Calculated properties

## La6NiAl2 (P-62m)
r2SCAN meta-GGA results
dNN(La–Ni): 2.87 angstrom
dNN(La–Al): 3.32 angstrom

## Pt2O3 (Cmmm)
r2SCAN meta-GGA results
unscreened Drude plasma frequency ħω_p: 1.88 eV
unscreened plasma energy (minimum over polarisation directions): 1.18 eV
solar absorptance αs (opaque): 60 %
visible light transmission (VLT) through a 10 nm film: 38 %
spectral width of the hyperbolic regime: 0.19 eV
average interband ε₂ between 800 and 2500 nm: 12

## Ta2GaC (R3m)
r2SCAN meta-GGA results
Re(ε) at 633 nm: 2.3
imaginary dielectric function ε2(633 nm): 19

## Mg2Cu7Al12 (P-6)
r2SCAN meta-GGA results
density of states at the Fermi energy: 0.25 per eV per atom

## Pb5ZrTi4O15 (Cmm2)
HSE06 hybrid DFT results
theoretical energy gap: 3.32 eV

## tetrataenite (NiFe)
HSE06 hybrid DFT results
total magnetic moment per atom: 1.80 μ_B/atom
observed: Fe0.5Ni0.5 (alloy, Fm-3m): saturation moment per atom = 1.56 μB (single crystal, 300 K, disordered, volume magnetization)

## CsTi6Ru8Os8Al8As2 (P4/mmm)
r2SCAN meta-GGA results
shear modulus μ: 71 GPa
Young's modulus: 179 GPa

## CdI2-type ZrSe2
HSE06+SOC results
intrinsic σ/τ along the a axis at 600 K: 0.0045 ×10¹⁸ per Ω m s
intrinsic σ/τ along the a axis at 900 K: 0.12 ×10¹⁸ per Ω m s
c-axis electrical conductivity per relaxation time σ/τ of the undoped material at 600 K: 0.0034 ×10¹⁸ per Ω m s
c-axis electrical conductivity per relaxation time σ/τ of the undoped material at 900 K: 0.079 ×10¹⁸ per Ω m s

## amorphous zirconium lanthanum silicon hafnium oxide (La/(Zr+La+Si+Hf) = 0.22, Si/(Zr+La+Si+Hf) = 0.2, Hf/(Zr+La+Si+Hf) = 0.14)
r2SCAN+rVV10 results
remark: a learned potential made the glass; this method failed its lab check; its conductivities tend to be low
AF thermal conductivity at 300 K: 0.778 W m⁻¹ K⁻¹
300 K thermal diffusivity: 0.339 mm²/s

## K2BaCr2O8 (R-3m), CB electrons
r2SCAN+SOC results
highest power factor normalised by the relaxation time at 300 K: 13 ×10¹⁰ W/(m K² s)
highest power factor normalised by the relaxation time at 600 K: 14 ×10¹⁰ W/(m K² s)
highest power factor normalised by the relaxation time at 900 K: 13 ×10¹⁰ W/(m K² s)

## KNaAl2O(AsO4)2 (Pnma)
r2SCAN+SOC results
SOC-induced valence-band spin splitting: 0.00 meV
valence-band spin-splitting coefficient α: 0.00 eV Å
SOC-induced conduction-band spin splitting: 0.00 meV
conduction-band spin-splitting constant α: 0.00 eV Å

## SrLaPd2 (P4/mmm)
HSE06 hybrid DFT results
theoretical energy gap: 0.00 eV

## alpha-alane (AlH3), CB electrons
HSE06+SOC results
highest power factor normalised by the relaxation time at 300 K: 2.5 ×10¹⁰ W/(m K² s)
highest power factor normalised by the relaxation time at 600 K: 7.0 ×10¹⁰ W/(m K² s)
highest power factor normalised by the relaxation time at 900 K: 13 ×10¹⁰ W/(m K² s)

## Ba2CdWO6 (C2/m)
r2SCAN meta-GGA results
dNN(W–O): 1.92 angstrom
dNN(Cd–O): 2.27 angstrom
dNN(Ba–O): 2.76 angstrom

## HfAuSn (F-43m)
PET-OMat-S (machine-learned potential) results
wavenumber of the lowest-lying optical phonon at the Brillouin zone centre (negative if imaginary): 117.5 cm-1

## BaSnS3 (Pnma)
r2SCAN+rVV10 results
me* along b: 0.35 m_e
electron mass parallel to the a-axis: 1.8 m_e
me* along c: 1.9 m_e